Computed values

Calculations on BeO(11-20) (P63mc) grown on NdPdBi(110) (F-43m) with r2SCAN+rVV10 with HSE06 band edges (remark: 4f levels left out) yield a valence offset (film less substrate) of -5.48 eV and a conduction offset (film less substrate) of 3.90 eV.